Crystal & Symmetry & Functional & Result \\
\hline
F$_{2}$HfO$_{2}$Sr & R3m, rhombohedral & DFT-PBE & cell volume V (hexagonal axes, 18 atoms) 243.8 Å³ \\
Pb4MgSe5 & R-3m & r2SCAN+rVV10 & cell volume V (hexagonal axes) 816.9 Å³; number of atoms in the cell 30 \\
ScSn$_{2}$ & I4$_{1}$/amd, tetragonal & DFT-PBE & cell volume V 573.2 Å³; number of atoms in the cell 24 \\
Ra3LaPd4 & P21/m & DFT-r2SCAN & cell volume V (Z = 2) 498.1 Å³ \\
BaCa$_{4}$Te$_{5}$ & I4/mmm, tetragonal & r2SCAN+rVV10 & cell volume V 690.6 Å³; number of atoms in the cell 20 \\
AsBaGeZn$_{2}$ & I4mm, tetragonal & DFT-HSE06 & cell volume V 226.4 Å³; number of formula units Z 2; volume per atom 22.64 Å³ \\
K$_{6}$O$_{2}$S & P$\bar{3}$1m, trigonal & PBEsol0 & cell volume V 267.0 Å³; number of atoms in the cell 9 \\
Ni$_{9}$Re$_{7}$ & I4/mmm, tetragonal & DFT-r2SCAN & cell volume V 394.2 Å³; number of formula units Z 2 \\
N$_{5}$Sc$_{4}$Ta$_{3}$ & P$\bar{3}$m1, trigonal & DFT-PBEsol & cell volume V 146.2 Å³; number of atoms in the cell 12; volume per atom 12.18 Å³ \\
alpha-LiAlO2 & R-3m & PET-OMat-S (machine-learned potential) & cell volume V (hexagonal axes) 99.08 Å³; number of atoms in the cell 12 \\
Li2CdZrSe4 & P2/m & DFT-r2SCAN & cell volume V 171.9 Å³; number of atoms in the cell 8; volume per atom 21.49 Å³ \\
PbB2HfS6 & R-3 & MS-B86bl & cell volume V (hexagonal axes) 674.0 Å³; number of formula units Z 3; volume per atom 22.47 Å³ \\
cubic NbO$_{3}$Sr & - & PET-OMat-S (machine-learned potential) & cell volume V 68.38 Å³; number of atoms in the cell 5 \\
Be$_{2}$GeIn$_{4}$N$_{8}$Si & Amm2, orthorhombic & r2SCAN+D3(BJ) & cell volume V (32 atoms) 379.9 Å³ \\
Zr4HfAlN6 & C2/m & PET-OMAD-S (machine-learned potential) & cell volume V (24 atoms) 301.6 Å³ \\
molybdenum monoarsenide & P$\bar{6}$m2, hexagonal & DFT-PBEsol & cell volume V (Z = 1) 31.60 Å³ \\
cadmium tin arsenide & R$\bar{3}$m, rhombohedral & PET-OMat-S (machine-learned potential) & cell volume V (hexagonal axes, Z = 3) 281.6 Å³ \\
BiInSe$_{3}$ & P2$_{1}$/m, monoclinic & PBE+D3 & cell volume V 274.9 Å³; number of formula units Z 2; volume per atom 27.49 Å³ \\
GaInN$_{2}$ & I$\bar{4}$2d, tetragonal & DFT-r2SCAN & cell volume V 213.1 Å³; number of atoms in the cell 16 \\
Al$_{2}$CoPt$_{6}$ & Fmmm, orthorhombic & PET-OMat-S (machine-learned potential) & cell volume V 525.9 Å³; number of formula units Z 4; volume per atom 14.61 Å³ \\
GaPd$_{2}$Y$_{6}$ & Immm, orthorhombic & DFT-r2SCAN & cell volume V (36 atoms) 943.9 Å³ \\
Sr2CdAu & Amm2 & r2SCAN+SOC & cell volume V 256.3 Å³; number of formula units Z 2 \\
3R β-diindium triselenide & - & PBE+D3 & cell volume V (hexagonal axes, 15 atoms) 387.1 Å³ \\
Ag$_{2}$BC$_{2}$ & I4/mmm, tetragonal & PET-OMat-S (machine-learned potential) & cell volume V (10 atoms) 129.4 Å³ \\